According to HSE06, Fe₅MnNi₈Pt₂ (P1, No. 1) (remark: another spin order may be lower) has a magnetic moment per formula unit of 25.75 μB.
At the r2SCAN level, CaO₃Zr (R3̄, No. 148) shows a magnetic moment per formula unit of 0.00 μB.
According to optB86b-vdW, TaCo4Ge5 (P4/mmm) (remark: another spin order may be lower) has a magnetic moment per formula unit of 2.21 μB.
According to r2SCAN, Al₅Co₆Ta (Cmmm, No. 65) (remark: other calculations of this phase find no net moment) has a magnetic moment per formula unit of 2.73 μB.
At the r2SCAN level, Ta9W (P4/m) shows a magnetic moment per formula unit of 0.00 μB.
According to r2SCAN+rVV10, GaAsO4 (Cmcm) has a magnetic moment per formula unit of 0.00 μB.
According to r2SCAN+rVV10, Cl₆LiRb₂Ru (P3̄m1, No. 164) has a magnetic moment per formula unit of 0.00 μB.
According to PBEsol+SOC, HgNi₇ (Fm3̄m, No. 225) (remark: doubtful; another spin order may be lower) has a magnetic moment per formula unit of 3.09 μB.
According to r2SCAN, Hf₃Zn₅ (Cmcm, No. 63) has a magnetic moment per formula unit of 0.00 μB.
At the r2SCAN level, RuBe2Si (F-43m) shows a magnetic moment per formula unit of 0.00 μB.
According to r2SCAN, Ta3C2N (P63mc) has a magnetic moment per formula unit of 0.00 μB.
According to PBEsol, Ni₃Pt (C2/m, No. 12) has a magnetic moment per formula unit of 2.39 μB.
At the PBE+U level, Nb2WMoO8 (C2/m) (remark: another spin order may be lower) shows a magnetic moment per formula unit of 1.63 μB.
According to r2SCAN+rVV10, CuPt-ordered AsIn₂Sb (R3m, No. 160) has a magnetic moment per formula unit of 0.00 μB.
According to r2SCAN, AsBO₃ (P2₁3, No. 198) has a magnetic moment per formula unit of 0.00 μB.
According to PBEsol, FeNi₃Pd₃Ti (P4̄m2, No. 115) (remark: another spin order may be lower) has a magnetic moment per formula unit of 5.01 μB.
According to r2SCAN, CeGe₃Ti (P6₃/mmc, No. 194) (remark: the magnetic order is undecided) has a magnetic moment per formula unit of 0.00 μB.
At the r2SCAN level, Ca₂PY (P3m1, No. 156) shows a magnetic moment per formula unit of 0.2 μB.
According to r2SCAN, TaNb5 (Cmmm) has a magnetic moment per formula unit of 0.00 μB.
According to r2SCANh, Cu₁₂Se₂₄Si₆SnSr₅ (C2, No. 5) has a magnetic moment per formula unit of 0.00 μB.
At the r2SCAN level, HHf₂Te (P4/nmm, No. 129) shows a magnetic moment per formula unit of 0.00 μB.
At the r2SCAN+rVV10 level, CsLiO₈Re₂ (P3̄, No. 147) shows a magnetic moment per formula unit of 0.00 μB.
At the mTASK level, Fe₂O₇Sb₂ (C2/m, No. 12) (remark: not the ground state) shows a magnetic moment per formula unit of 8.22 μB.
According to r2SCAN, Bi₂ReZr₆ (P6̄2m, No. 189) (remark: the magnetic order is undecided) has a magnetic moment per formula unit of 0.55 μB.